Calculated properties

Compound, Space group, Case, Functional, Result
rocksalt CaTe, -, -, PET-MAD-S 1.6 (machine-learned potential), mean lattice thermal conductivity at 300 K 8.566 W/(m K); mean lattice thermal conductivity at 300 K with a single isotope of each element 8.878 W/(m K)
orthorhombic Ba4MgZnAs4, I222, "-2.25% (001) biaxial strain, out-of-plane dimension fixed", PBE, calculated band gap 0.6 eV